Calculated properties

When ZrCu2In (Fm-3m) is calculated with PET-OMAD-S (machine-learned potential), the Voigt–Reuss–Hill shear modulus is 46.66 GPa, the VRH Young's modulus is 123.9 GPa, the elastic stiffness constant C11 is 157.1 GPa, the elastic stiffness constant C12 is 101.0 GPa, the elastic stiffness constant C44 is 65.62 GPa and the Poisson's ratio (Hill) is 0.328.